Calculated properties

compound; symmetry; system; method; result; experiment
hexagonal Bi₂La₃Sb₃Ti; P6₃/mcm, No. 193; -; a learned potential, quasi-harmonic to first order, at constant pressure, on a structure that the potential relaxed and DFT didn't; MLIP-predicted specific heat at constant pressure at 300 K 223.2 J/(mol K); -
ScNi; Pm-3m; at 4 GPa; PBEsol; "αV/3 (300 K) 10.23 ×10⁻⁶ K⁻¹; thermodynamic Grüneisen parameter γth at 300 K 1.541; isobaric heat capacity at 300 K 48.54 J/(mol K); entropy at 298.15 K 66.84 J/(mol K)"; -
AlB2-type NbB2; P6/mmm; -; PBEsol; "αV/3 (300 K) 5.585 ×10⁻⁶ K⁻¹; thermodynamic Grüneisen parameter γth at 300 K 1.698; isobaric heat capacity at 300 K 49.44 J/(mol K); entropy at 298.15 K 39.09 J/(mol K)"; linear thermal expansion coefficient = 8 10⁻⁶/K (300 to 1300 K), heat capacity = 49.41 J/(mol K) (298.16 K), standard entropy = 37.66 J/(mol K) (298 K)
LiMgPdCd; F-43m; -; PBEsol; "minimum optical phonon frequency ω_min at the Γ point (imaginary modes negative) 137.2 cm⁻¹; αV/3 (300 K) 17.48 ×10⁻⁶ K⁻¹; thermodynamic Grüneisen parameter γth at 300 K 1.697; isobaric heat capacity at 300 K 95.40 J/(mol K); entropy at 298.15 K 133.36 J/(mol K)"; -